DFT results

With DD-PBE0, we obtain for AlSiSe (No. 166) a theoretical bandgap energy of 1.84 eV. Calculations on a sheet of NbS2 (+2% uniaxial strain in its plane, at right angles to a shortest lattice vector, other dimensions held) with WC yield a theoretical bandgap energy of 0.00 eV. Calculations on C5FeO5 (No. 15) with HSE06+D3 yield a theoretical bandgap energy of 4.90 eV. Calculations on BiCmCl6 (No. 5) with HSE yield a theoretical bandgap energy of 5.00 eV.